Calculated properties

| compound | space group | method | result |
|---|---|---|---|
| BaAg2OsBr8 | P-1, no. 2 | r²SCAN+rVV10 | antiferromagnetic-to-paramagnetic transition temperature 54 K; T_MF 135 K; paramagnetic Curie–Weiss temperature -136 K; width of the magnon spectrum 36 meV; maximum spin-wave velocity 33 km s⁻¹; lowest magnon velocity 6.7 km s⁻¹ |
| Sb2TeSe2 | R-3m, no. 166 | optB86b-vdW | exfoliation energy (E_exf) 24.7 meV Å⁻² |
| matlockite-type SrBrF | - | r2SCAN meta-GGA | average on-site force constant of Sr 93 N/m; average on-site force constant of Br 51 N/m; average on-site force constant of F 71 N/m |
| PdNTe | P21/c, no. 14 | r²SCAN+rVV10 | E_form -0.2 eV per atom |